DFT results

Cd4Te3Se (Pmm2) by HSE06 with spin–orbit coupling → undoped Seebeck coefficient with scattering by density of states (600 K) -973 μV/K, undoped Seebeck coefficient with scattering by density of states (900 K) -650 μV/K
Hg2As3Br (C2/c) by r²SCAN with spin–orbit coupling (remark: The undoped crystal's own electrons and holes change the coefficient by 10 μV/K or more up to 10¹⁸ per cm³ at 900 K, and the second set's often at heavier doping and lower temperature too. Those values hang on the gap, and on giving electrons and holes the same relaxation time. r2SCAN usually makes a gap too narrow. HSE06 gives these bands a gap of 1.45 eV) → undoped Seebeck coefficient with scattering by density of states (600 K) -749 μV/K, undoped Seebeck coefficient with scattering by density of states (900 K) -535 μV/K
YNbN2 (P6_3/mmc) by r²SCAN with spin–orbit coupling (remark: The undoped crystal's own electrons and holes change the coefficient by 10 μV/K or more up to 10¹⁸ per cm³ at 300 K, up to 10¹⁹ at 600 K and up to 10²⁰ at 900 K, and the second set's often at heavier doping and lower temperature too. Those values hang on the gap, and on giving electrons and holes the same relaxation time. r2SCAN usually makes a gap too narrow. HSE06 gives these bands a gap of 0.35 eV) → undoped Seebeck coefficient with scattering by density of states (300 K) 160 μV/K, undoped Seebeck coefficient with scattering by density of states (600 K) 105 μV/K, undoped Seebeck coefficient with scattering by density of states (900 K) 80 μV/K
ordered InSb0.5P0.5 (I-42d) by r²SCAN with spin–orbit coupling (remark: The undoped crystal's own electrons and holes change the coefficient by 10 μV/K or more up to 10¹⁸ per cm³ at 600 K and up to 10¹⁹ at 900 K, and the second set's often at heavier doping and lower temperature too. Those values, of which some even have their sign reversed, hang on the gap, and on giving electrons and holes the same relaxation time. r2SCAN usually makes a gap too narrow. HSE06 gives these bands a gap of 0.69 eV) → undoped Seebeck coefficient with scattering by density of states (300 K) -656 μV/K, undoped Seebeck coefficient with scattering by density of states (600 K) -312 μV/K, undoped Seebeck coefficient with scattering by density of states (900 K) -200 μV/K
Au2SbS2 (C2/m) by r²SCAN with spin–orbit coupling (remark: The undoped crystal's own electrons and holes change the coefficient by 10 μV/K or more up to 10¹⁸ per cm³ at 600 K and up to 10¹⁹ at 900 K, and the second set's often at heavier doping and lower temperature too. Those values, of which some even have their sign reversed, hang on the gap, and on giving electrons and holes the same relaxation time. r2SCAN usually makes a gap too narrow. HSE06 gives these bands a gap of 1.18 eV) → undoped Seebeck coefficient with scattering by density of states (600 K) -612 μV/K, undoped Seebeck coefficient with scattering by density of states (900 K) -463 μV/K
C6H4CuN5 (P-1) by r²SCAN with spin–orbit coupling (remark: The holes are so heavy that they may hop rather than move in bands, which the calculation assumes) → undoped Seebeck coefficient with scattering by density of states (900 K) -317 μV/K
AgHg2InSe4 (Cm) by r²SCAN with spin–orbit coupling (remark: The undoped crystal's own electrons and holes change the coefficient by 10 μV/K or more up to 10¹⁹ per cm³ at 300 K, up to 10²⁰ at 600 K and up to 10²⁰ at 900 K, and the second set's often at heavier doping and lower temperature too. Those values, of which some even have their sign reversed, hang on the gap, and on giving electrons and holes the same relaxation time. r2SCAN usually makes a gap too narrow. HSE06 gives these bands a gap of 0.23 eV) → undoped Seebeck coefficient with scattering by density of states (300 K) -112 μV/K, undoped Seebeck coefficient with scattering by density of states (600 K) -77 μV/K, undoped Seebeck coefficient with scattering by density of states (900 K) -63 μV/K
Sr2Cu2ZnO2Se2 (I4/mmm) by r²SCAN with spin–orbit coupling (remark: The undoped crystal's own electrons and holes change the coefficient by 10 μV/K or more up to 10¹⁸ per cm³ at 900 K, and the second set's often at heavier doping and lower temperature too. Those values hang on the gap, and on giving electrons and holes the same relaxation time. r2SCAN usually makes a gap too narrow. HSE06 gives these bands a gap of 1.86 eV) → undoped Seebeck coefficient with scattering by density of states (600 K) -911 μV/K, undoped Seebeck coefficient with scattering by density of states (900 K) -601 μV/K
Ag2Se (Pnma) by r²SCAN with spin–orbit coupling (remark: The undoped crystal's own electrons and holes change the coefficient by 10 μV/K or more up to 10¹⁹ per cm³ at 300 K, up to 10²⁰ at 600 K and up to 10²⁰ at 900 K, and the second set's often at heavier doping and lower temperature too. Those values hang on the gap, and on giving electrons and holes the same relaxation time. r2SCAN usually makes a gap too narrow. HSE06 gives these bands a gap of 0.28 eV) → undoped Seebeck coefficient with scattering by density of states (300 K) -177 μV/K, undoped Seebeck coefficient with scattering by density of states (600 K) -139 μV/K, undoped Seebeck coefficient with scattering by density of states (900 K) -121 μV/K
chalcopyrite ZnGeP2 by HSE06 with spin–orbit coupling → undoped Seebeck coefficient with scattering by density of states (900 K) 100 μV/K
B2 TiOs (Pm-3m) by HSE06 with spin–orbit coupling → undoped Seebeck coefficient with scattering by density of states (300 K) -1 μV/K, undoped Seebeck coefficient with scattering by density of states (600 K) -2 μV/K, undoped Seebeck coefficient with scattering by density of states (900 K) -1 μV/K
β-ZrSi by r²SCAN with spin–orbit coupling (remark: The undoped crystal's own electrons and holes change the coefficient by 10 μV/K or more up to 10²¹ per cm³ at 300 K, up to 10²¹ at 600 K and up to 10²¹ at 900 K, and the second set's often at heavier doping and lower temperature too. Those values, of which some even have their sign reversed, hang on the overlap, and on giving electrons and holes the same relaxation time. HSE06 gives these bands no gap) → undoped Seebeck coefficient with scattering by density of states (300 K) -4 μV/K, undoped Seebeck coefficient with scattering by density of states (600 K) -9 μV/K, undoped Seebeck coefficient with scattering by density of states (900 K) -13 μV/K
Pt5InAs (P4/mmm) by r²SCAN with spin–orbit coupling (remark: The undoped crystal's own electrons and holes change the coefficient by 10 μV/K or more up to 10²⁰ per cm³ at 300 K, up to 10²¹ at 600 K and up to 10²¹ at 900 K, and the second set's often at heavier doping and lower temperature too. Those values, of which some even have their sign reversed, hang on the overlap, and on giving electrons and holes the same relaxation time. r2SCAN can close a real gap. HSE06 gives these bands no gap) → undoped Seebeck coefficient with scattering by density of states (300 K) 11 μV/K, undoped Seebeck coefficient with scattering by density of states (600 K) 11 μV/K, undoped Seebeck coefficient with scattering by density of states (900 K) 10 μV/K
TlScS2 (P6_3/mmc) by HSE06 with spin–orbit coupling → undoped Seebeck coefficient with scattering by density of states (900 K) 710 μV/K
ordered Hg0.25Cd0.75Te (I-42m) by HSE06 with spin–orbit coupling → undoped Seebeck coefficient with scattering by density of states (600 K) -719 μV/K, undoped Seebeck coefficient with scattering by density of states (900 K) -476 μV/K
WSe2 (P-6m2) by r²SCAN with spin–orbit coupling (remark: The undoped crystal's own electrons and holes change the coefficient by 10 μV/K or more up to 10¹⁸ per cm³ at 900 K, and the second set's often at heavier doping and lower temperature too. Those values hang on the gap, and on giving electrons and holes the same relaxation time. r2SCAN usually makes a gap too narrow. HSE06 gives these bands a gap of 1.46 eV) → undoped Seebeck coefficient with scattering by density of states (600 K) 87 μV/K, undoped Seebeck coefficient with scattering by density of states (900 K) 120 μV/K
CuTaO3 (C2/m) by r²SCAN with spin–orbit coupling (remark: The undoped crystal's own electrons and holes change the coefficient by 10 μV/K or more up to 10¹⁸ per cm³ at 900 K, and the second set's often at heavier doping and lower temperature too. Those values hang on the gap, and on giving electrons and holes the same relaxation time. r2SCAN usually makes a gap too narrow. HSE06 gives these bands a gap of 2.84 eV; The holes are so heavy that they may hop rather than move in bands, which the calculation assumes) → undoped Seebeck coefficient with scattering by density of states (900 K) -811 μV/K
Cu2MgSnTe4 (I-42m) by HSE06 with spin–orbit coupling → undoped Seebeck coefficient with scattering by density of states (600 K) -291 μV/K, undoped Seebeck coefficient with scattering by density of states (900 K) -141 μV/K
Bi2Ge2S5 (P-3m1) by r²SCAN with spin–orbit coupling (remark: The undoped crystal's own electrons and holes change the coefficient by 10 μV/K or more up to 10¹⁹ per cm³ at 600 K and up to 10²⁰ at 900 K, and the second set's often at heavier doping and lower temperature too. Those values hang on the gap, and on giving electrons and holes the same relaxation time. r2SCAN usually makes a gap too narrow. HSE06 gives these bands a gap of 0.62 eV) → undoped Seebeck coefficient with scattering by density of states (300 K) -486 μV/K, undoped Seebeck coefficient with scattering by density of states (600 K) -251 μV/K, undoped Seebeck coefficient with scattering by density of states (900 K) -203 μV/K
KSe3 (C2) by r²SCAN with spin–orbit coupling (remark: The undoped crystal's own electrons and holes change the coefficient by 10 μV/K or more up to 10¹⁸ per cm³ at 600 K and up to 10¹⁹ at 900 K, and the second set's often at heavier doping and lower temperature too. Those values, of which some even have their sign reversed, hang on the gap, and on giving electrons and holes the same relaxation time. r2SCAN usually makes a gap too narrow. HSE06 gives these bands a gap of 1.12 eV) → undoped Seebeck coefficient with scattering by density of states (300 K) -286 μV/K, undoped Seebeck coefficient with scattering by density of states (900 K) 33 μV/K
Ba4In6O13 (Iba2) by r²SCAN with spin–orbit coupling (remark: The undoped crystal's own electrons and holes change the coefficient by 10 μV/K or more up to 10¹⁸ per cm³ at 900 K, and the second set's often at heavier doping and lower temperature too. Those values hang on the gap, and on giving electrons and holes the same relaxation time. r2SCAN usually makes a gap too narrow. HSE06 gives these bands a gap of 1.65 eV) → undoped Seebeck coefficient with scattering by density of states (600 K) -672 μV/K, undoped Seebeck coefficient with scattering by density of states (900 K) -445 μV/K
3R-MoSeS (R3m) by r²SCAN with spin–orbit coupling (remark: The undoped crystal's own electrons and holes change the coefficient by 10 μV/K or more up to 10¹⁸ per cm³ at 900 K, and the second set's often at heavier doping and lower temperature too. Those values hang on the gap, and on giving electrons and holes the same relaxation time. r2SCAN usually makes a gap too narrow. HSE06 gives these bands a gap of 1.34 eV) → undoped Seebeck coefficient with scattering by density of states (600 K) 590 μV/K, undoped Seebeck coefficient with scattering by density of states (900 K) 445 μV/K
Sr4Bi2S (Cmce) by r²SCAN with spin–orbit coupling (remark: The undoped crystal's own electrons and holes change the coefficient by 10 μV/K or more up to 10¹⁸ per cm³ at 900 K, and the second set's often at heavier doping and lower temperature too. Those values hang on the gap, and on giving electrons and holes the same relaxation time. r2SCAN usually makes a gap too narrow. HSE06 gives these bands a gap of 0.62 eV) → undoped Seebeck coefficient with scattering by density of states (600 K) -535 μV/K, undoped Seebeck coefficient with scattering by density of states (900 K) -362 μV/K
CdTe (P6_422) by r²SCAN with spin–orbit coupling (remark: The undoped crystal's own electrons and holes change the coefficient by 10 μV/K or more up to 10¹⁹ per cm³ at 900 K, and the second set's often at heavier doping and lower temperature too. Those values hang on the gap, and on giving electrons and holes the same relaxation time. r2SCAN usually makes a gap too narrow. HSE06 gives these bands a gap of 0.81 eV) → undoped Seebeck coefficient with scattering by density of states (300 K) -943 μV/K, undoped Seebeck coefficient with scattering by density of states (600 K) -466 μV/K, undoped Seebeck coefficient with scattering by density of states (900 K) -306 μV/K